Computed values

| Formula | Space group | Functional | Remark | Result |
|---|---|---|---|---|
| trigonal B3P2N | P3m1 | LDA | - | unit cell volume 114.0 Å³; number of atoms in the cell 12; volume per atom 9.500 Å³ |
| LaBr3 | Cmcm | r²SCAN+D3(BJ) | - | unit cell volume 494.2 Å³; number of formula units Z 4 |
| tetragonal MnNi2Al3 intermetallic | P4/mmm | r²SCAN | doubtful | unit cell volume 74.46 Å³; number of atoms in the cell 6 |
| rhombohedral Tl4SeS | R-3m | GGA-PBEsol | - | unit cell volume (hexagonal axes) 1088 Å³; number of formula units Z 6 |
| tetragonal TiCo4Al3 intermetallic | I4/mmm | r²SCAN | - | unit cell volume (16 atoms) 189.6 Å³ |
| chalcopyrite ZnSnN2 | I-42d | r²SCAN | - | unit cell volume (Z = 4) 215.6 Å³; volume per atom 13.48 Å³ |
| rhombohedral EuO(OH) | R-3m | r²SCAN | - | unit cell volume (hexagonal axes) 316.8 Å³; number of atoms in the cell 24 |
| tetragonal MgPt2Al intermetallic | I4/mmm | r²SCAN | - | unit cell volume (8 atoms) 118.1 Å³; volume per atom 14.76 Å³ |
| monoclinic rubidium sodium iodide (Rb3NaI8) | Cm | r²SCAN | - | unit cell volume 1180 Å³; number of formula units Z 2 |
| CsKZnO2 | I4mm | GGA-PBEsol | - | unit cell volume (10 atoms) 233.6 Å³ |
| rhombohedral B2NP | R3m | GGA-PBEsol | - | unit cell volume (hexagonal axes, 12 atoms) 104.5 Å³; volume per atom 8.709 Å³ |
| monoclinic Cu2GeSSe2 | Cm | GGA-PBEsol | - | unit cell volume 242.5 Å³; number of atoms in the cell 12; volume per atom 20.21 Å³ |
| tetragonal TlGe2Sb | I-42d | GGA-PBEsol | - | unit cell volume 477.2 Å³; number of formula units Z 4 |
| rhombohedral tin silicide (Sn3Si2) | R-3m | MACE-MPA-0 (machine-learned potential) | - | unit cell volume (hexagonal axes) 866.4 Å³; number of formula units Z 6; volume per atom 28.88 Å³ |
| Ga2AlP2Sb | P3m1 | GGA-PBEsol | - | unit cell volume 137.3 Å³; number of formula units Z 1; volume per atom 22.88 Å³ |
| cubic manganese scandium oxide (Mn2Sc2O7) | Fd-3m | r²SCAN+U | - | unit cell volume 881.8 Å³; number of atoms in the cell 88 |
| AgBiO2 | P63/mmc | MACE-MPA-0 (machine-learned potential) | - | unit cell volume (8 atoms) 151.4 Å³; volume per atom 18.92 Å³ |
| CuO | P42/mmc | GGA-PBE | - | unit cell volume (4 atoms) 44.76 Å³; volume per atom 11.19 Å³ |
| triclinic SnGe3Se4S4 | P1 | r²SCAN+D3(BJ) | - | unit cell volume 325.5 Å³; number of atoms in the cell 12 |
| rock-salt BN | - | optPBE-vdW | - | unit cell volume 43.61 Å³; number of formula units Z 4; volume per atom 5.451 Å³ |
| tetragonal Zn5SeTe4 | I-4 | PET-MAD-S 1.6 (machine-learned potential) | - | unit cell volume 545.5 Å³; number of formula units Z 2 |
| rhombohedral palladium oxide (Pd3O8) | R-3 | SevenNet-l3i5 (machine-learned potential) | - | unit cell volume (hexagonal axes) 367.2 Å³; number of atoms in the cell 33 |
| tetragonal lithium strontium tin sulfide (Li2SrSnS4) | I-42m | optB88-vdW | - | unit cell volume 360.2 Å³; number of formula units Z 2 |
| orthorhombic yttrium magnesium antimonide (Y6Mg5Sb) | Cmmm | r²SCAN | - | unit cell volume (Z = 2) 649.4 Å³ |
| orthorhombic Ti4SiC2 | Cmcm | r²SCAN | - | unit cell volume (28 atoms) 355.6 Å³ |
| trigonal cesium technetium fluoride (Cs2TcF6) | P-3m1 | SevenNet-0 (machine-learned potential) | - | unit cell volume (Z = 1) 181.8 Å³ |
| hexagonal scandium gallium nitride (Sc3GaN2) | P63/mmc | r²SCAN+rVV10 | - | unit cell volume 169.8 Å³; number of atoms in the cell 12 |
| In2GaN2As | Imm2 | PBE+D3(BJ) | - | unit cell volume (Z = 2) 214.5 Å³ |
| KLiS | P4/nmm | GGA-PBEsol | - | unit cell volume 126.1 Å³; number of atoms in the cell 6 |
| Al | - | BEEF-vdW | - | unit cell volume (4 atoms) 65.07 Å³; volume per atom 16.27 Å³ |
| monoclinic SrLaCrSnO6 | Pc | r²SCAN+U | - | unit cell volume (Z = 2) 251.4 Å³ |
| triclinic iron scandium tantalum oxide (FeScTaO5) | P-1 | r²SCAN+U | - | unit cell volume 189.9 Å³; number of formula units Z 2 |